Mn2In2O7 (space group Fd-3m) by HSE06 hybrid DFT -> calculated minimum direct band gap 3.13 eV
monoclinic ScBr<sub>2</sub>Cl (space group C2/m) by HSE06 hybrid DFT -> calculated minimum direct band gap 4.14 eV, calculated band gap with SOC 4.10 eV
rhombohedral Rb<sub>2</sub>K<sub>2</sub>HgSb<sub>2</sub> (space group R-3m) by HSE06 hybrid DFT -> calculated minimum direct band gap 1.57 eV, calculated band gap with SOC 1.40 eV, calculated SOC-corrected minimum direct gap 1.40 eV
Li3MgNi3O8 (space group P1) by HSE06 hybrid DFT -> calculated minimum direct band gap 2.15 eV
triclinic BaIn<sub>2</sub>CrF<sub>8</sub> (space group P-1) by HSE06 hybrid DFT -> calculated minimum direct band gap 3.67 eV
triclinic C<sub>10</sub>H<sub>12</sub>N<sub>2</sub>O<sub>2</sub> (space group P-1) by HSE06 hybrid DFT -> calculated minimum direct band gap 3.57 eV, calculated band gap with SOC 3.56 eV
paranatrolite (Na<sub>2</sub>Al<sub>2</sub>Si<sub>3</sub>O<sub>10</sub>·3H<sub>2</sub>O) by HSE06 hybrid DFT -> calculated minimum direct band gap 6.43 eV, calculated band gap with SOC 6.43 eV
monoclinic Sr<sub>3</sub>YFeN<sub>4</sub> (space group P2<sub>1</sub>/m) by r2SCAN meta-GGA -> calculated minimum direct band gap 0.63 eV